Calculated properties

Formula & Case & Theory & r2SCAN average phonon linewidth-to-frequency ratio at 300 K [%] & Wave-like tunneling fraction of the lattice thermal conductivity at 300 K from the Boltzmann transport equation with r2SCAN [%] \\
\hline
tangeite (CaCuHO5V) & temperature: 300 & Boltzmann equation in r2SCAN & 3.6 & 25.07 \\